- monoclinic AgSnP2Se6 (space group C2): r²SCAN+rVV10 plasma frequency 1.73 eV, rms Fermi velocity 2.71 ×10⁵ m/s, resistivity times mean free path 47.2 ×10⁻¹⁶ Ω m², lowest plasma frequency 1.26 eV, highest plasma frequency 1.97 eV, resistivity times mean free path along best axis 38.6 ×10⁻¹⁶ Ω m²
- rhombohedral Y3MnFe8 (space group R3m): DFT (r2SCAN) plasma frequency 2.70 eV, rms Fermi velocity 2.01 ×10⁵ m/s, resistivity times mean free path 19.3 ×10⁻¹⁶ Ω m², lowest plasma frequency 2.46 eV, highest plasma frequency 2.81 eV, resistivity times mean free path along best axis 18.8 ×10⁻¹⁶ Ω m²
- hexagonal CaZrPt2As2 (space group P63/mmc): DFT (r2SCAN) plasma frequency 3.14 eV, rms Fermi velocity 4.44 ×10⁵ m/s, resistivity times mean free path 23.7 ×10⁻¹⁶ Ω m², lowest plasma frequency 3.06 eV, highest plasma frequency 3.28 eV, resistivity times mean free path along best axis 20.4 ×10⁻¹⁶ Ω m²
- hexagonal Mo2Fe3Ni (space group P63/mmc): DFT (r2SCAN) plasma frequency 2.64 eV, rms Fermi velocity 1.78 ×10⁵ m/s, resistivity times mean free path 13.7 ×10⁻¹⁶ Ω m², lowest plasma frequency 2.11 eV, highest plasma frequency 2.87 eV, resistivity times mean free path along best axis 12.0 ×10⁻¹⁶ Ω m²
- orthorhombic Ta2MoSi6 (space group C222): DFT (r2SCAN) plasma frequency 2.74 eV, rms Fermi velocity 4.00 ×10⁵ m/s, resistivity times mean free path 29.5 ×10⁻¹⁶ Ω m², lowest plasma frequency 2.06 eV, highest plasma frequency 3.18 eV, resistivity times mean free path along best axis 25.5 ×10⁻¹⁶ Ω m²
- cubic CaMgPt4 (space group F-43m): DFT (r2SCAN) plasma frequency 4.81 eV, rms Fermi velocity 3.89 ×10⁵ m/s, resistivity times mean free path 9.97 ×10⁻¹⁶ Ω m²
- monoclinic Ni8Si2As (space group C2/m): DFT (r2SCAN) plasma frequency 3.98 eV, rms Fermi velocity 3.42 ×10⁵ m/s, resistivity times mean free path 11.4 ×10⁻¹⁶ Ω m², lowest plasma frequency 3.14 eV, highest plasma frequency 4.34 eV, resistivity times mean free path along best axis 9.57 ×10⁻¹⁶ Ω m²
- tetragonal Ca4MgZn5 (space group P4/mmm): DFT (r2SCAN) plasma frequency 5.90 eV, rms Fermi velocity 7.21 ×10⁵ m/s, resistivity times mean free path 11.2 ×10⁻¹⁶ Ω m², lowest plasma frequency 5.77 eV, highest plasma frequency 5.97 eV, resistivity times mean free path along best axis 11.1 ×10⁻¹⁶ Ω m²
- tetragonal Pd4Au4Bi (space group I4/mmm): DFT (r2SCAN) plasma frequency 4.36 eV, rms Fermi velocity 6.04 ×10⁵ m/s, resistivity times mean free path 17.8 ×10⁻¹⁶ Ω m², lowest plasma frequency 4.12 eV, highest plasma frequency 4.79 eV, resistivity times mean free path along best axis 14.2 ×10⁻¹⁶ Ω m²
- hexagonal LaRhTl (space group P-62m): DFT (r2SCAN) plasma frequency 3.20 eV, rms Fermi velocity 3.48 ×10⁵ m/s, resistivity times mean free path 18.1 ×10⁻¹⁶ Ω m², lowest plasma frequency 2.78 eV, highest plasma frequency 3.92 eV, resistivity times mean free path along best axis 12.6 ×10⁻¹⁶ Ω m²
- orthorhombic Mg2AgGa3 (space group Pmm2): DFT (r2SCAN) plasma frequency 7.52 eV, rms Fermi velocity 11.4 ×10⁵ m/s, resistivity times mean free path 10.7 ×10⁻¹⁶ Ω m², lowest plasma frequency 5.69 eV, highest plasma frequency 9.14 eV, resistivity times mean free path along best axis 7.98 ×10⁻¹⁶ Ω m²
- tetragonal Zr2FeRh (space group P4/mmm): DFT (r2SCAN) plasma frequency 4.42 eV, rms Fermi velocity 4.50 ×10⁵ m/s, resistivity times mean free path 11.9 ×10⁻¹⁶ Ω m², lowest plasma frequency 4.13 eV, highest plasma frequency 4.95 eV, resistivity times mean free path along best axis 9.59 ×10⁻¹⁶ Ω m²
- tetragonal LaY2Ag (space group P4/mmm): DFT (r2SCAN) plasma frequency 3.30 eV, rms Fermi velocity 3.09 ×10⁵ m/s, resistivity times mean free path 15.5 ×10⁻¹⁶ Ω m², lowest plasma frequency 2.53 eV, highest plasma frequency 3.62 eV, resistivity times mean free path along best axis 13.5 ×10⁻¹⁶ Ω m²
- monoclinic Ag3Pd3GaO8 (space group C2/m): DFT (r2SCAN) plasma frequency 0.28 eV, rms Fermi velocity 1.21 ×10⁵ m/s, resistivity times mean free path 844 ×10⁻¹⁶ Ω m², lowest plasma frequency 0.20 eV, highest plasma frequency 0.32 eV, resistivity times mean free path along best axis 658 ×10⁻¹⁶ Ω m²
- monoclinic Zr2Ni3Al9 (space group C2/c): DFT (r2SCAN) plasma frequency 2.17 eV, rms Fermi velocity 2.68 ×10⁵ m/s, resistivity times mean free path 30.6 ×10⁻¹⁶ Ω m², lowest plasma frequency 1.66 eV, highest plasma frequency 2.72 eV, resistivity times mean free path along best axis 20.1 ×10⁻¹⁶ Ω m²
- orthorhombic Sc6IrAg5 (space group Immm): DFT (r2SCAN) plasma frequency 4.16 eV, rms Fermi velocity 4.30 ×10⁵ m/s, resistivity times mean free path 12.9 ×10⁻¹⁶ Ω m², lowest plasma frequency 3.49 eV, highest plasma frequency 4.73 eV, resistivity times mean free path along best axis 10.4 ×10⁻¹⁶ Ω m²
- tetragonal Cu4AuZn4 (space group I4/mmm): DFT (r2SCAN) plasma frequency 8.56 eV, rms Fermi velocity 11.5 ×10⁵ m/s, resistivity times mean free path 8.03 ×10⁻¹⁶ Ω m²
- tetragonal AuAlSn (space group P4/nmm): DFT (r2SCAN) plasma frequency 6.06 eV, rms Fermi velocity 9.71 ×10⁵ m/s, resistivity times mean free path 13.8 ×10⁻¹⁶ Ω m², lowest plasma frequency 5.89 eV, highest plasma frequency 6.14 eV, resistivity times mean free path along best axis 13.5 ×10⁻¹⁶ Ω m²
- cubic CaYMg2 (space group Fm-3m): DFT (r2SCAN) plasma frequency 4.43 eV, rms Fermi velocity 5.41 ×10⁵ m/s, resistivity times mean free path 14.3 ×10⁻¹⁶ Ω m²
- orthorhombic Ba3In2Si2 (space group Immm): DFT (r2SCAN) plasma frequency 2.09 eV, rms Fermi velocity 3.78 ×10⁵ m/s, resistivity times mean free path 45.1 ×10⁻¹⁶ Ω m², lowest plasma frequency 0.69 eV, highest plasma frequency 2.93 eV, resistivity times mean free path along best axis 23.3 ×10⁻¹⁶ Ω m²
- tetragonal Y2Al (space group I4/mmm): DFT (r2SCAN) plasma frequency 3.20 eV, rms Fermi velocity 3.83 ×10⁵ m/s, resistivity times mean free path 19.5 ×10⁻¹⁶ Ω m², lowest plasma frequency 2.42 eV, highest plasma frequency 3.53 eV, resistivity times mean free path along best axis 16.3 ×10⁻¹⁶ Ω m²
- monoclinic Cu5Ga (space group C2/m): DFT (r2SCAN) plasma frequency 8.54 eV, rms Fermi velocity 10.7 ×10⁵ m/s, resistivity times mean free path 7.39 ×10⁻¹⁶ Ω m², lowest plasma frequency 8.31 eV, highest plasma frequency 8.69 eV, resistivity times mean free path along best axis 7.15 ×10⁻¹⁶ Ω m²
- full-Heusler LuPd2Sn: DFT (r2SCAN) plasma frequency 4.96 eV, rms Fermi velocity 6.62 ×10⁵ m/s, resistivity times mean free path 13.8 ×10⁻¹⁶ Ω m²
- monoclinic Sr4Pd2Al3 (space group C2/m): DFT (r2SCAN) plasma frequency 3.11 eV, rms Fermi velocity 4.42 ×10⁵ m/s, resistivity times mean free path 25.5 ×10⁻¹⁶ Ω m², lowest plasma frequency 2.32 eV, highest plasma frequency 4.02 eV, resistivity times mean free path along best axis 17.4 ×10⁻¹⁶ Ω m²
- orthorhombic HfZr2Co (space group Pnma): DFT (r2SCAN) plasma frequency 2.05 eV, rms Fermi velocity 1.64 ×10⁵ m/s, resistivity times mean free path 20.4 ×10⁻¹⁶ Ω m², lowest plasma frequency 1.94 eV, highest plasma frequency 2.14 eV, resistivity times mean free path along best axis 19.7 ×10⁻¹⁶ Ω m²
- CoPtO2 (space group R-3m): r²SCAN+U plasma frequency 4.88 eV, rms Fermi velocity 10.4 ×10⁵ m/s, resistivity times mean free path 22.0 ×10⁻¹⁶ Ω m², highest plasma frequency 5.98 eV, resistivity times mean free path along best axis 14.7 ×10⁻¹⁶ Ω m²
- orthorhombic Sc2GeAs (space group Cmcm): DFT (r2SCAN) plasma frequency 2.91 eV, rms Fermi velocity 4.51 ×10⁵ m/s, resistivity times mean free path 27.9 ×10⁻¹⁶ Ω m², lowest plasma frequency 2.17 eV, highest plasma frequency 3.85 eV, resistivity times mean free path along best axis 15.2 ×10⁻¹⁶ Ω m²
- monoclinic Sr2Pd6GeSb (space group C2/m): DFT (r2SCAN) plasma frequency 3.03 eV, rms Fermi velocity 4.40 ×10⁵ m/s, resistivity times mean free path 25.2 ×10⁻¹⁶ Ω m², lowest plasma frequency 2.45 eV, highest plasma frequency 3.35 eV, resistivity times mean free path along best axis 20.1 ×10⁻¹⁶ Ω m²
- orthorhombic Mg3Pt2 (space group Immm): DFT (r2SCAN) plasma frequency 6.20 eV, rms Fermi velocity 9.26 ×10⁵ m/s, resistivity times mean free path 12.5 ×10⁻¹⁶ Ω m², lowest plasma frequency 5.00 eV, highest plasma frequency 7.02 eV, resistivity times mean free path along best axis 10.0 ×10⁻¹⁶ Ω m²
- orthorhombic Cu2SnTe3 (space group Imm2): r²SCAN+rVV10 plasma frequency 0.88 eV, rms Fermi velocity 3.56 ×10⁵ m/s, resistivity times mean free path 243 ×10⁻¹⁶ Ω m², lowest plasma frequency 0.72 eV, highest plasma frequency 1.07 eV, resistivity times mean free path along best axis 171 ×10⁻¹⁶ Ω m²
- tetragonal SrCoGe3 (space group I4mm): DFT (r2SCAN) plasma frequency 3.63 eV, rms Fermi velocity 5.02 ×10⁵ m/s, resistivity times mean free path 19.3 ×10⁻¹⁶ Ω m², lowest plasma frequency 3.24 eV, highest plasma frequency 4.29 eV, resistivity times mean free path along best axis 14.1 ×10⁻¹⁶ Ω m²
- orthorhombic WB2 (space group Pmmn): DFT (r2SCAN) plasma frequency 4.50 eV, rms Fermi velocity 7.38 ×10⁵ m/s, resistivity times mean free path 18.9 ×10⁻¹⁶ Ω m², lowest plasma frequency 4.04 eV, highest plasma frequency 4.99 eV, resistivity times mean free path along best axis 15.1 ×10⁻¹⁶ Ω m²